WNb in P2_1/m, no. 11 was studied in DFT-HSE06, where its unit cell volume equals 66.42 Å³, its number of atoms in the cell equals 4 and its volume per atom equals 16.61 Å³. Within DFT-r2SCAN, NaCuO2 in C2/m, no. 12 is found to have a unit cell volume of 91.04 Å³ and a number of atoms in the cell of 8. Within DFT-PBE, HfZrPt6B in P4mm, no. 99 is found to have a unit cell volume (9 atoms) of 142.4 Å³ and a volume per atom of 15.82 Å³. FeAs2 in Pnnm, no. 58 was studied in DFT-r2SCAN, where its unit cell volume (Z = 2) equals 90.00 Å³. Within r²SCAN+U, NaMnB2O5 in C2/c is found to have a unit cell volume of 377.6 Å³ and a number of formula units Z of 4. BaTi2O5 in C2/m was studied in DFT-PBEsol, where its unit cell volume equals 601.0 Å³, its number of atoms in the cell equals 48 and its volume per atom equals 12.52 Å³. Within DFT-r2SCAN, Li2GeO3 in Cmc2_1, no. 36 is found to have a unit cell volume (24 atoms) of 253.4 Å³. Within PBE+D3(BJ), romarchite (SnO) is found to have a unit cell volume of 69.94 Å³ and a number of atoms in the cell of 4.